First-principles data

- Sc2Rh5ZnGe2 [P4/mbm, #127]: r²SCAN reflectivity for light of wavelength 450 nm 47 %, reflectivity for light of wavelength 550 nm 54 %, reflectivity for light of wavelength 633 nm 58 %, reflectivity for light of wavelength 650 nm 59 %
- Ni4PtGa3 [Pmma, #51]: r²SCAN reflectivity for light of wavelength 450 nm 47 %, reflectivity for light of wavelength 550 nm 56 %, reflectivity for light of wavelength 633 nm 61 %, reflectivity for light of wavelength 650 nm 62 %
- YAgZn [C2/m]: r²SCAN reflectivity for light of wavelength 450 nm 47 %, reflectivity for light of wavelength 550 nm 54 %, reflectivity for light of wavelength 633 nm 66 %, reflectivity for light of wavelength 650 nm 67 %
- CaRh2Al2 [P4/nmm, #129]: r²SCAN reflectivity for light of wavelength 450 nm 58 %, reflectivity for light of wavelength 550 nm 60 %, reflectivity for light of wavelength 633 nm 63 %, reflectivity for light of wavelength 650 nm 62 %
- V6SiC4 [Cmcm, #63]: r²SCAN reflectivity for light of wavelength 450 nm 47 %, reflectivity for light of wavelength 550 nm 50 %, reflectivity for light of wavelength 633 nm 53 %, reflectivity for light of wavelength 650 nm 54 %
- MgRh2IrB [P4/mmm]: r²SCAN reflectivity for light of wavelength 450 nm 56 %, reflectivity for light of wavelength 550 nm 60 %, reflectivity for light of wavelength 633 nm 57 %, reflectivity for light of wavelength 650 nm 56 %
- Li2PtSb [F-43m]: r²SCAN reflectivity for light of wavelength 450 nm 24 %, reflectivity for light of wavelength 550 nm 11 %, reflectivity for light of wavelength 633 nm 56 %, reflectivity for light of wavelength 650 nm 66 %
- CuSc6Se5 [C2/m, #12]: r²SCAN reflectivity for light of wavelength 450 nm 29 %, reflectivity for light of wavelength 550 nm 30 %, reflectivity for light of wavelength 633 nm 38 %, reflectivity for light of wavelength 650 nm 40 %
- La4CSeS2 [P2/m]: r²SCAN+rVV10 reflectivity for light of wavelength 450 nm 18 %, reflectivity for light of wavelength 550 nm 15 %, reflectivity for light of wavelength 633 nm 22 %, reflectivity for light of wavelength 650 nm 24 %
- Mg3ZnGa2 [Ibam]: r²SCAN reflectivity for light of wavelength 450 nm 78 %, reflectivity for light of wavelength 550 nm 75 %, reflectivity for light of wavelength 633 nm 67 %, reflectivity for light of wavelength 650 nm 66 %
- Sc2Pt2Ga [Immm]: r²SCAN reflectivity for light of wavelength 450 nm 39 %, reflectivity for light of wavelength 550 nm 40 %, reflectivity for light of wavelength 633 nm 49 %, reflectivity for light of wavelength 650 nm 50 %
- NbFe4In [F-43m]: r²SCAN reflectivity for light of wavelength 450 nm 53 %, reflectivity for light of wavelength 550 nm 55 %, reflectivity for light of wavelength 633 nm 55 %, reflectivity for light of wavelength 650 nm 55 %